- KBa3Hf2Nb2O12 in P4/mmm, (201) surface: r2SCAN+rVV10 surface energy 1.44 J/m²
- Cr₂Si₂O₇(130) in C2/m: r2SCAN surface energy 1.33 J/m²
- HfTaC₂(100) in P4/nmm, 9.6 Å slab: HSE06 (remark: doubtful: it includes the strain energy of another functional's geometry) surface energy 3.67 J/m²
- orthorhombic Ruddlesden–Popper La₄Ni₃O₁₀(001) in Cmce: r2SCAN surface energy 1.29 J/m²
- orthorhombic SnS(100) in Pnma: r2SCAN+rVV10 surface energy 0.27 J/m²
- cubic RbNiF3 in Pm-3m, (210) surface, ending in half a plane of RbF over NiF2: r2SCAN+U surface energy 0.77 J/m²
- CaAgO2 in Cmme, (110) surface, ending in half a plane of CaAg over 2 O: r2SCAN surface energy 1.32 J/m²
- Sc₃AlO(100) in Pm3̄m: r2SCAN+rVV10 surface energy 1.48 J/m²
- ScTaCo2Bi2 in Pmn21, (110) surface, 7.7 Å film: PBEsol surface energy 1.84 J/m²
- V₃Co₂₀B₆(100) in Fm3̄m: r2SCAN surface energy 2.90 J/m²
- Sc4N3 in R-3m, (0001) surface: r2SCAN surface energy 1.69 J/m²
- ScMo₂O₆(100) in P4₂/mnm: r2SCAN surface energy 1.16 J/m²
- Ba₃In₂P₄(001) in C2/c: r2SCAN surface energy 0.56 J/m²
- LiHgTaS₄(001) in I4̄: r2SCAN+rVV10 surface energy 0.33 J/m²
- Nb4V3Mn11 in P-3m1, (10-12) surface: PBEsol surface energy 3.25 J/m²
- HfMn₂B₄(112) in Immm: r2SCAN surface energy 2.47 J/m²
- ZrTi₂Ru₃(110) in P4/mmm, 6.6 Å slab: PBEsol surface energy 2.59 J/m²
- MgTi2N3 in Pnma, (101) surface: r2SCAN surface energy 1.52 J/m²
- Ba2N in R-3m, (11-20) surface, 7.9 Å film: PBEsol surface energy 0.26 J/m²
- KAgSe(100) in P4/nmm, 17.8 Å slab: MACE-MPA-0+D3(BJ) (machine-learned potential) surface energy 0.58 J/m²
- Nb2RhAu2 in Immm, (010) surface, 8.0 Å film: PBEsol surface energy 2.34 J/m²
- Na5Mn2GaF12 in P-1, (1-10) surface: r2SCAN+U surface energy 0.50 J/m²
- C40 NbSi₂(224̄3): r2SCAN surface energy 2.16 J/m²
- hcp Fe(202̄1): r2SCAN (remark: perhaps lowered by a distortion) surface energy 1.81 J/m² [observed: Fe (δ, Im-3m): mean surface energy 2.22 J/m² (high temperature, near melting point)]